{"compound": "YO (yttrium monoxide)", "space_group": "P6_3/mmc", "method": "DFT (PBEsol)", "(ρλ)_c [10⁻¹⁶ Ω m²]": 6.879}
{"compound": "LaNi2P2", "space_group": "I4/mmm", "system": "biaxially strained by +2% in the (001) plane, cell otherwise fixed", "method": "r2SCAN meta-GGA", "(ρλ)_c [10⁻¹⁶ Ω m²]": 13.10, "E(ε) − E(0) [meV per atom]": 11.91, "average in-plane stress (tensile positive) [GPa]": 5.790}